According to LDA, a two-dimensional (2D) nanosheet of Cd2HgCl6 [C2/m, monoclinic] (1 monolayer) has a cleavage energy of 0.15 J/m². According to r2SCAN, RbTl(BF4)2 [R-3m, rhombohedral] has a density of 4.10 g/cm³, an energy above competing phases of 11 meV/atom and a cohesive energy of 4.89 eV/atom. According to PBE, BaCaTe4 [P4/nbm, tetragonal] has a formation energy of -1.12 eV per atom. At the r2SCAN level, Be2PH [R-3m, rhombohedral] shows a formation energy of -0.13 eV per atom. According to PET-OMAD-S (machine-learned potential), kotulskite (PdTe) [P63/mmc, hexagonal] (at a pressure of 2 GPa) has a lowest optical phonon at the zone centre (negative if imaginary) of 88.63 cm⁻¹. According to r2SCAN, from the optical spectrum, PtAsS [P-6m2, hexagonal] has a plasma energy of the free electrons of 1.94 eV. According to PBEsol, Ni2Os(CN)6 [P-31m, trigonal] has a largest atomic moment of 1.40 μB, a magnetisation of 0.00 T and a lead of parallel spins over the best other order of -35 meV per magnetic atom. According to PBE, AlCu [P4/mmm, tetragonal] has a density of states within about 0.2 eV of the Fermi level of 0.317 states/eV per atom. At the r2SCAN level, Li2BeO2 [I-42d, tetragonal] shows a density of 2.50 g/cm³, an energy above competing phases of 85 meV/atom and a cohesive energy of 4.83 eV/atom. According to PBE, Cs2AgI3 [Cmc21] has a density of 3.95 g/cm³, an energy above competing phases of 28 meV/atom and a cohesive energy of 2.44 eV/atom. At the phonons alone in r2SCAN, at 300 K level, Pt2TeSe [R3m, rhombohedral] shows a mean free path of electrons at 300 K in r2SCAN of 7.8 nm. According to r2SCAN, Li4Ni3GaGe2 [R3m] has a density of 5.65 g/cm³, an energy above competing phases of 32 meV/atom, a cohesive energy of 3.44 eV/atom and a states at Fermi level of 0.32 per eV per atom. At the r2SCAN+U level, double perovskite La2CoIrO6 shows a volume of 12.6 Å³ per atom. At the r2SCAN+rVV10 level, CsCu2Br3 [Cmcm] shows a density of 4.95 g/cm³, an energy above competing phases of 1 meV/atom and a cohesive energy of 3.18 eV/atom. At the r2SCAN level, Hf3GeN [Cmcm, orthorhombic] shows a formation energy of -1.22 eV per atom. According to PBE, Gd2ScB6 [P6/mmm, hexagonal] has a largest atomic moment of 6.97 μB, a magnetisation of 0.00 T, a size of the spin polarisation at Fermi level of 0.0 % and a lead of parallel spins over the best other order of -1 meV per magnetic atom.